CaLaGe3 (calcium lanthanum germanide) (#63) / DFT (r2SCAN) / average Bader volume per Ca atom 14.8 Å³ / average Bader volume per La atom 24.1 Å³ / average Bader volume per Ge atom 27.7 Å³
ordered Hg0.4Zn0.6Se0.6Te0.4 (#8), Fe on the Zn site (Fe_Zn) (site 1 of 3), substitution level 1/9 / r2SCAN+rVV10 / calculated maximum gap around the Fermi energy 0.209 eV / calculated energy separation between the highest filled and lowest empty states 0.209 eV
V-Fe-Ru-Pt compound VFeRuPt (#47) / DFT (r2SCAN) / bulk modulus B 211 GPa
Sc-Ti-Pt compound Sc2TiPt3 (#123) / r2SCAN+rVV10 / atomic volume 17.0 Å^3/atom
Sr3AsN (Imma) / r2SCAN+rVV10 / mean Bader effective charge Q_B of Sr 1.37 e / mean Bader effective charge Q_B of As -2.07 e / mean Bader effective charge Q_B of N -2.04 e
Y-In-Sn compound Y2InSn2 (#127) / GAM / near-Fermi-level density of states (DOS, window half-width ≈ 0.4 eV) 0.527 states/eV per atom
hexagonal-diamond Ge (P63/mmc), In on Ge's site, in the growth that favours it most / r2SCAN with HSE06 band edges / E_f(q = 0, E_F = E_VBM) 0.58 eV / E_f(q = -1, E_F = E_VBM) 0.59 eV
La-Ni-Mn-Pb compound La2Ni3MnPb4 (#115) / DFT (PBEsol) (remark: not the ground state; doubtful) / spin polarisation near the Fermi level -4.15 %